Calculated properties

GGA-PBEsol predicts that the (100) surface of Zr2Rh2Au [P4/mbm] (3.7 Å film) has a surface energy γ of 2.0 J/m^2.
r²SCAN predicts that La2Mo2Ge2C [C2/m, no. 12] has an EFG Vzz (La) of 1.55 ×10²¹ V/m², a quadrupole asymmetry parameter for lanthanum of 0.00, an unsigned quadrupole coupling constant (QCC) of La of 7.72 MHz, a frequency of the uppermost La NQR line of 1.65 MHz, an EFG Vzz (Mo) of -8.76 ×10²¹ V/m² and a quadrupole asymmetry parameter for molybdenum of 0.60.
r²SCAN gives the (0 1 0) surface plane of ordered Mg0.5Zn0.5O [Pna21, no. 33] (outermost layer MgZnO2, subsurface MgZnO2, pattern: 1 of 2 that end so, from the bulk band edges) a surface electron affinity of 3.4 eV.
DD-RSH-CAM predicts that C on Hf's site in HfO2 [Pca21] has a ZPL position for electron capture by a center of charge +1 of 5.46 eV, a lattice relaxation energy for electron capture by the +1 charge state of 1.50 eV, an average vibrational quantum for electron capture by a centre of charge +1 of 54 meV, a lower limit on the Huang–Rhys factor for electron capture by a center of charge +1 of 27.9, a classical energy barrier to non-radiative electron capture by the defect in charge state +1 of 2.62 eV and a luminescence band maximum for radiative capture of an electron by the defect with charge +1 of 3.96 eV.
r²SCAN gives NaNF [P21/c, no. 14] a V/N of 15 Å³ per atom.
When Nb3Cl8 (P-3m1) is measured, the density is 3.87 g/cm³ (single crystal, X-ray density, Weissenberg X-ray diffraction). r2SCAN+rVV10 predicts that Nb3Cl8 [P-3m1, no. 164] has an energy above hull (E_hull) of 0.0 meV atom⁻¹, an energy of cohesion of 4.46 eV atom⁻¹ and a D_calc of 3.87 g/cm^3.
r²SCAN gives Sr2Ir3CuGe4 [P-4m2, no. 115] a heat of formation of -0.5 eV atom⁻¹.
r²SCAN gives Ag2CuInSe4 [I-42m, no. 121] an ωp of 2.19 eV, a Fermi-surface rms average of vF of 2.76 ×10⁵ m/s, a ρλ of 31.8 ×10⁻¹⁶ Ω m², a smallest principal plasma frequency of 0.80 eV, a maximum Drude plasma frequency of 2.63 eV and a resistivity scaling figure of merit ρλ for the best axis of 22.4 ×10⁻¹⁶ Ω m².
r2SCAN+rVV10 gives Nb2WTe4Se2 [R3m, no. 160] a D_calc of 7.65 g/cm^3.
r²SCAN predicts that Ca3Rh6Sn5 [Pmmn, no. 59] has a heat of formation of -0.6 eV atom⁻¹.
In experiments on AgAlS2 (I-42d), the density is 3.94 g/cm³ (chalcopyrite) and a = 5.7, c = 10.26 Å (chalcopyrite, 298 K). r²SCAN predicts that chalcopyrite AgAlS2 [I-42d] has a D_calc of 3.903 g/cm^3, an avg. NN distance rNN of 2.333 angstrom, a lattice constant a of 5.723 angstrom, a c of 10.34 angstrom and a mean bond length at the Al site for 4-fold coordination of 2.256 angstrom.
r²SCAN gives lanthanum at the barium position (next to 2 Ga and 6 Pt) in Ba3Pt3Ga [P-1, no. 2] (1 in 12) a lattice constant a of 4.438 angstrom, a b of 6.359 angstrom, a c of 15.04 angstrom, an average distance from the dopant site to its 8 nearest neighbors of 3.247 angstrom and a ΔV/V (per-atom volumes) of -1.096 %.
GW (G0W0 from HSE06) predicts that SnBrI [Pnma, no. 62] (+1.5% biaxial strain in the (001) plane, other dimensions held) has a calculated minimum direct energy gap of 3.682 eV.
GGA-PBEsol predicts that BaSrZnAsSb [Pm, no. 6] has a bulk elastic modulus of 32 GPa.
r²SCAN predicts that Th2PaS3 [P-3m1, no. 164] has a density of states at the Fermi level with spin-orbit coupling of 1.01 per eV per atom.
r2SCAN+rVV10 gives the (-1 1 1) surface plane of PtB2S4O16 [P-1, no. 2] (outermost layer O (out of BO), subsurface O, B (out of BO) and 4 O) a surface energy γ of 0.3 J/m^2.
r2SCANh, of the electrons alone, at long wavelengths gives In5SnIrSi2O8S [I4] a Δn of 0.102 and a RI of 2.452.
r²SCAN gives Mg3HfCo8 [R3m, no. 160] a magnetization of 0.88 T and a DOS spin polarization at EF of -61 %.
HSE06+SOC gives n-type conduction in Ca2LuNbO6 [P21/c, no. 14] a S (900 K, doping 1e+18 cm⁻³) of -767 uV/K, a S (900 K, doping 1e+19 cm⁻³) of -569 uV/K, a S (900 K, doping 1e+20 cm⁻³) of -374 uV/K and a S (900 K, doping 1e+21 cm⁻³) of -192 uV/K.
GGA-PBEsol predicts that RbCrF6 [R-3, no. 148] has a V/N of 15 Å³ per atom.
r²SCAN gives Ce3AsS5Cl2 [Cc, no. 9] an opposite-spin valence band edge below the VBM of 1.37 eV and an opposite-spin conduction band edge above the CBM of 0.40 eV.
r²SCAN predicts that the (10-10) surface plane of Sr3MnN3 [P63/m, no. 176] (outermost layer Sr, subsurface N and Sr) has a site-projected magnetic moment of the outermost Mn atoms of 0.84 μ_B.
r²SCAN gives SrCa3S4 [Cmmm] an energy above hull (E_hull) of 15 meV atom⁻¹, an energy of cohesion of 4.93 eV atom⁻¹ and a D_calc of 2.88 g/cm^3.
r2SCAN with HSE06 band edges gives interstitial H in w-BN [P63mc] (remark: further charges may be stable) a (+/-) transition level above the valence band of 3.71 eV and a (+/-) transition level below the conduction band of 2.83 eV.
the study of a defect (r2SCAN, against HSE06's band edges, with one trapped carrier's self-interaction removed) predicts that a sodium interstitial in Sc2O3 [R-3c, no. 167] has a ΔHf of the defect at EF = E_VBM + Eg/2 in its most favorable growth limit of 0.54 eV and a ΔEf of the interstitial (EF at mid-gap, μ of the pure element) of 0.54 eV.
r²SCAN gives WFeCo2 [P4/mmm, no. 123] a PDOS(EF) of tungsten 5d orbitals per eV per atom of W of 0.24, a PDOS(EF) of iron 3d orbitals per eV per atom of Fe of 0.35 and a PDOS(EF) of cobalt 3d orbitals per eV per atom of Co of 0.29.
r²SCAN predicts that Sr2PtZnN [P21/m, no. 11] has a lightness (L*) of 66, a CIE 1976 a* coordinate of -1, a CIELAB yellow-blue coordinate b* of 0.00 and a chroma in the CIE L*a*b* colour space of 1.
HSE predicts that CsKPtF6 [P-31c] has a calculated min. direct gap of 5.15 eV, a calculated electronic band gap Eg with SOC included of 4.83 eV and a calculated min. direct gap (incl. SOC) of 4.83 eV.
r²SCAN gives Y2SnGe2 [Cmmm, no. 65] a reflectivity (450 nm) of 50 %, a reflectivity (550 nm) of 53 %, a reflectivity (633 nm) of 54 % and a reflectivity (650 nm) of 54 %.
r2SCAN+rVV10 gives tetragonal CuAl2 (101) deposited on tetragonal AgTaF6 (001) a minimum interfacial distance of 1.87 angstrom and an interfacial dipole shift of 0.43 eV.
r2SCAN shifted to the HSE06 gap predicts that SrYCuS3 [P21/m, no. 11] has a refractive index at 589 nm in a direction 36° from the a axis of 2.42, a refractive index for 589 nm light polarised parallel to the b-axis of 2.52 and a RI at 589 nm (50° from the c axis) of 2.58.
r²SCAN gives Co64Ta20Hf16 metallic glass (at.%) (remark: a learned potential made the glass) a harmonic heat capacity at 100 K of 0.156 J/g·K, a harmonic heat capacity at 150 K of 0.196 J/g·K, a harmonic heat capacity at 200 K of 0.214 J/g·K, a harmonic heat capacity at 250 K of 0.224 J/g·K, a harmonic heat capacity at 300 K of 0.230 J/g·K and a harmonic heat capacity at 400 K of 0.235 J/g·K.